First-principles data

1. MgNi2Ga (P4_2/mmc): MACE-MPA-0 (machine-learned potential) unit-cell volume (16 atoms) 210.8 Å³
2. Ag2SiSe3 (Cmc2_1): SCAN cell volume 583.5 Å³, number of formula units Z 4
3. Sr2MgH6 (P-3m1): WC cell volume 104.9 Å³, number of formula units Z 1, volume per atom 11.66 Å³
4. alpha-SrSiO3: r²SCAN+rVV10 cell volume V (Z = 12) 883.2 Å³, volume per atom 14.72 Å³
5. Ga4AlP2Sb3 (P1): DFT-r2SCAN unit cell volume 251.5 Å³, number of atoms in the cell 10
6. YAlN2 (R3m): DFT-PBE volume of the unit cell (hexagonal axes, Z = 3) 173.0 Å³, volume per atom 14.42 Å³
7. monoclinic CuMnO2: optB88-vdW cell volume V (Z = 2) 92.80 Å³, volume per atom 11.60 Å³
8. WRuCo2 (I-4m2): DFT-HSE06 (remark: doubtful) volume of the unit cell 104.3 Å³, number of formula units Z 2
9. TeSe3 (P3_121): r²SCAN+rVV10 volume of the unit cell (12 atoms) 346.3 Å³, volume per atom 28.86 Å³
10. BaPtZn3 (I4mm): DFT-r2SCAN unit cell volume 213.1 Å³, number of atoms in the cell 10, volume per atom 21.31 Å³
11. SrPd3Ge2 (P6/mmm): DFT-r2SCAN unit cell volume 113.0 Å³, number of formula units Z 1
12. KAuICl (R3m): optPBE-vdW (remark: doubtful: it relaxed to a cell whose proportions differ from the given one's by over 8%) unit cell volume (hexagonal axes, Z = 3) 532.5 Å³
13. LiCa3RuO6 (R-3c): DFT-r2SCAN unit cell volume (hexagonal axes) 786.7 Å³, number of atoms in the cell 66, volume per atom 11.92 Å³
14. Heusler TiFe2Sn (Fm-3m): DFT-r2SCAN unit cell volume 215.4 Å³, number of atoms in the cell 16, volume per atom 13.46 Å³
15. BeMg3S2Te2 (R3m): optB88-vdW unit cell volume (hexagonal axes) 609.2 Å³, number of atoms in the cell 24
16. BaSrMgWO6 (F-43m): DFT-PBE unit cell volume 531.9 Å³, number of atoms in the cell 40